Computed values

compound  symmetry  theory  result
LuNbS4  C2/c  r²SCAN  unit-cell volume (Z = 4) 503.8 Å³
TlScSe2  R-3m  r2SCAN+rVV10  unit cell volume (hexagonal axes) 307.7 Å³; number of atoms in the cell 12
HfSnTe4  I-4  DFT-LDA  unit cell volume (12 atoms) 411.7 Å³
orthorhombic Ag3Sn  -  GGA-PBE  unit-cell volume (Z = 2) 155.6 Å³
Ga2AlNAs2  I-4m2  r²SCAN  volume of the unit cell 221.3 Å³; number of atoms in the cell 12
AlInO3  R3c  SevenNet-l3i5 (machine-learned potential)  unit cell volume (hexagonal axes) 316.8 Å³; number of atoms in the cell 30; volume per atom 10.56 Å³
Rb2KYF6  P21/c  r²SCAN  unit cell volume 395.0 Å³; number of atoms in the cell 20
Zn2SSe  P-4m2  GGA-PBEsol  unit cell volume (4 atoms) 82.98 Å³; volume per atom 20.74 Å³
Al2NP  P-3m1  DFT-LDA  unit-cell volume 130.4 Å³; number of atoms in the cell 8
Mg4ZnSe5  R-3m  r²SCAN  unit-cell volume (hexagonal axes, 30 atoms) 604.6 Å³
K4CaEuTe4  I222  GGA-PBE  volume of the unit cell 905.4 Å³; number of formula units Z 2; volume per atom 45.27 Å³
Ag3SnP7  P21/m  GGA-PBEsol  cell volume V (Z = 2) 428.0 Å³
MgV2O6  C2/m  HSE  volume of the conventional unit cell (Z = 2) 237.9 Å³
Mg2Pt4Zn2B  I4/mmm  r²SCAN  unit-cell volume 261.0 Å³; number of atoms in the cell 18; volume per atom 14.50 Å³
W2MoSi6  Fmmm  PET-OMAD-S (machine-learned potential)  unit cell volume 480.3 Å³; number of formula units Z 4
rocksalt HfN  Fm-3m  GGA-PBE  unit-cell volume 92.53 Å³; number of formula units Z 4